Computed values

Q: What does r2SCAN+rVV10 give for Pm-3m BaZrO3(110) on P42/mnm TiO2(110), fit 2?
A: The ideal work of separation is 0.987 J m-2, the shortest nearest-neighbor distance across the interface is 1.79 Å and the interface dipole barrier is -1.26 eV.

Task: estimate the r2SCAN with HSE06 band edges result for Sb on O's site in Sr3SbBO3 in P63/mmc.
Answer: (3+/2+) charge transition level above the VBM 0.20 eV, (3+/2+) charge transition level below the CBM 2.72 eV, (2+/1+) charge transition level above the VBM 0.64 eV, (2+/1+) charge transition level below the CBM 2.29 eV, (1+/0) charge transition level above the VBM 1.77 eV and donor ionization energy (1+/0) 1.16 eV

Q: What does HSE give for Cl diffusing interstitially in zircon-type HfSiO4 in I41/amd, #141 (q = -1) (remark: In r2SCAN a form with the displaced host atom further from the guest, or the host further rearranged, lies up to 0.6 eV below the lowest compact form)?
A: The migration barrier Em in the [0 0 1] direction is 0.10 eV.

Task: estimate the r²SCAN result for Ba2 Mo1 O6 Sr1 in C2/m, #12.
Answer: shear elastic modulus 35.4 GPa, Young's modulus E 96.2 GPa, Poisson ratio (ν) 0.36, density 5.84 g/cc, bulk modulus (K) 112 GPa and universal anisotropy index (5G_V/GR + KV/KR − 6) 1.6

Q: What does r2SCAN+rVV10 give for S1 Sb3 Y4 in Cmmm, #65?
A: The Y 4d contribution to N(EF) in states per eV per Y atom is 0.38, the Sb 5s contribution to N(EF) in states per eV per Sb atom is 0.002, the Sb 5p contribution to N(EF) in states per eV per Sb atom is 0.077 and the S 3p contribution to N(EF) in states per eV per S atom is 0.043.

Q: What does r²SCAN give for La2 Mo1 N3 in Immm, #71?
A: The C44 is 92.0 GPa, the C55 is 60.7 GPa and the C66 is 73.1 GPa.

Q: What does r²SCAN give for Cd2 Mg1 O4 Zn1 in Imma, #74?
A: The per-atom electron population of the occupied Cd(4d) states is 9.9, the Cd 4d-band center vs. VBM (occupied states) is -7.15 eV, the per-atom electron population of the occupied Zn(3d) states is 9.9, the Zn 3d-band center vs. VBM (occupied states) is -4.81 eV, the per-atom electron population of the occupied O(2p) states is 5.4 and the O 2p-band center vs. VBM (occupied states) is -2.52 eV.

Task: estimate the GGA-PBEsol result for Ge2 O8 Si1 Sn1 in Cmmm, #65 (-1.6% uniaxial strain along [010]).
Answer: computed minimum direct energy gap 1.830 eV